Simulation summary

1. tetragonal nickel monoboride (NiB) (space group I4_1/amd): r²SCAN D_calc 7.30 g/cm^3, energy above the lowest-energy combination of other phases 20 meV/atom, E_coh 5.65 eV per atom, density of states at the Fermi level 0.62 per eV per atom; vs expt.: NiB (CrB type, Cmcm): density = 7.13 g/cm³
2. monoclinic CsHP2O6 (space group C2): r²SCAN D_calc 3.10 g/cm^3, energy above the lowest-energy combination of other phases -35 meV/atom, E_coh 4.87 eV per atom
3. monoclinic Sr2Mn2BiAs3 (space group Cm): r²SCAN D_calc 5.95 g/cm^3, energy above the lowest-energy combination of other phases 33 meV/atom, E_coh 3.49 eV per atom, density of states at the Fermi level 0.06 per eV per atom
4. HgBr (space group P-3m1): r2SCAN+rVV10 D_calc 7.61 g/cm^3, energy above the lowest-energy combination of other phases 73 meV/atom, E_coh 1.53 eV per atom; vs expt.: HgBr (I4/mmm): density = 7.51 g/cm³
5. HgGa2S4 (space group Fd-3m): r²SCAN D_calc 5.47 g/cm^3, energy above the lowest-energy combination of other phases 122 meV/atom, E_coh 3.12 eV per atom; vs expt.: HgGa2S4 (I-4): density = 4.95 g/cm³ (direct experimental density, not x-ray)
6. ScAlN2 (space group R-3m): r²SCAN D_calc 3.67 g/cm^3, E_coh 5.68 eV per atom, density of states at the Fermi level 0.26 per eV per atom
7. gamma-lithium metaborate: r2SCAN+D4 D_calc 2.92 g/cm^3, energy above the lowest-energy combination of other phases -36 meV/atom; vs expt.: LiBO2 (P21/c): density = 2.223 g/cm³ (298 K)
8. trigonal Cr2UO6 (space group P-31m): r2SCAN+U D_calc 7.25 g/cm^3, energy above the lowest-energy combination of other phases -18 meV/atom; vs expt.: Cr2UO6 (phase not stated): density = 7.31 g/cm³ (calculated from X-ray cell, powder X-ray diffraction)